Ca3Cu2Al2O5S2 (I4/mmm) was studied in r²SCAN, where its volume of the conventional unit cell (28 atoms) equals 351.1 Å³. sulvanite copper niobium selenide was studied in r²SCAN, where its cell volume (Z = 1) equals 181.6 Å³. Within GGA-PBEsol, AlFeLa2O6 (R-3) is found to have a volume of the unit cell (hexagonal axes, Z = 3) of 323.7 Å³. Within r²SCAN, NiPd5Sr3 (P-3m1) is found to have a cell volume of 353.0 Å³, a number of formula units Z of 2 and a volume per atom of 19.61 Å³. AlTaTiW (P4mm) was studied in r²SCAN, where its unit-cell volume (4 atoms) equals 65.68 Å³. Within MACE-MPA-0 (machine-learned potential), platinum(II) sulfide (P42/mmc) is found to have a unit cell volume of 76.34 Å³ and a number of atoms in the cell of 4. Within r²SCAN+rVV10, BiIrO6Sc (Pna21) is found to have a unit cell volume (Z = 4) of 447.1 Å³. Within SevenNet-0 (machine-learned potential), GeS8Sb4Sn (Cm) is found to have a cell volume of 766.4 Å³ and a number of atoms in the cell of 28. alpha-MoSi2 (I4/mmm) was studied in GGA-PBEsol, where its unit cell volume (6 atoms) equals 79.76 Å³ and its volume per atom equals 13.29 Å³. Al4CoNi2Pt (P4/mmm) was studied in GGA-PBEsol, where its unit cell volume equals 98.13 Å³ and its number of atoms in the cell equals 8. Pu5AgHg2 (Cmmm) was studied in r²SCAN, where its unit-cell volume (16 atoms) equals 423.2 Å³ and its volume per atom equals 26.45 Å³. Within PET-MAD-S 1.6+D3(BJ) (machine-learned potential), CdMg3Se4 (Cm) is found to have a unit cell volume of 423.9 Å³ and a number of formula units Z of 2. Within SevenNet-l3i5 (machine-learned potential), RhTa (Pmma) is found to have a unit cell volume (12 atoms) of 193.1 Å³. WRu2Zn (Fm-3m) was studied in PET-OMAD-S (machine-learned potential), where its cell volume equals 221.3 Å³ and its number of formula units Z equals 4. Cu3Au-type Ni3Pt was studied in GGA-PBEsol, where its cell volume V equals 46.63 Å³, its number of formula units Z equals 1 and its volume per atom equals 11.66 Å³. Within r²SCAN, Cs2O11P4 (C2) is found to have a unit cell volume (Z = 2) of 625.9 Å³. Within r²SCAN, Cu2O5PtRu (P2/m) is found to have a volume of the unit cell (72 atoms) of 810.0 Å³. Within r²SCAN+U, FePtGaO6 (P-31c) is found to have a unit cell volume (Z = 2) of 187.4 Å³. OsAsP (P2/m) was studied in r²SCAN, where its cell volume equals 95.66 Å³ and its number of atoms in the cell equals 6. Within TM, InNi2Sb (P-6m2) is found to have a volume of the conventional unit cell of 66.82 Å³ and a number of formula units Z of 1. Within SevenNet-0+D3(BJ) (machine-learned potential), In4S3Se (P1) (remark: doubtful: it relaxed to a cell whose proportions differ from the given one's by over 8%) is found to have a unit cell volume of 192.5 Å³, a number of formula units Z of 1 and a volume per atom of 24.06 Å³. Within Stillinger-Weber (force field), mercury sulfide (P63mc) is found to have a unit cell volume (Z = 8) of 402.0 Å³. Ge2IrLaSn (I4mm) was studied in rev-vdW-DF2, where its volume of the unit cell (Z = 2) equals 225.5 Å³. Within mBEEF, MgLa2Al (P4/mmm) is found to have a volume of the conventional unit cell of 115.1 Å³ and a number of formula units Z of 1.